Computed values

With r²SCAN+rVV10, we obtain for CaTeO3 in Pca21 a mean atoms-in-molecules (AIM) basin volume for Ca of 12.4 Å3, a mean atoms-in-molecules (AIM) basin volume for Te of 20.8 Å3 and a mean atoms-in-molecules (AIM) basin volume for O of 16.8 Å3.

With r2SCAN meta-GGA, we obtain for Au4ZnGa in Cmc21, #36 a mean atoms-in-molecules (AIM) basin volume for Au of 20.0 Å3, a mean atoms-in-molecules (AIM) basin volume for Zn of 11.3 Å3 and a mean atoms-in-molecules (AIM) basin volume for Ga of 13.3 Å3.

With r2SCAN meta-GGA, we obtain for In6S7 in P21/m, #11 a mean atoms-in-molecules (AIM) basin volume for In of 19.0 Å3 and a mean atoms-in-molecules (AIM) basin volume for S of 27.2 Å3.

With r2SCAN meta-GGA, we obtain for NaTl2F7 in R-3m, #166 a mean atoms-in-molecules (AIM) basin volume for Na of 8.4 Å3, a mean atoms-in-molecules (AIM) basin volume for Tl of 14.2 Å3 and a mean atoms-in-molecules (AIM) basin volume for F of 14.3 Å3.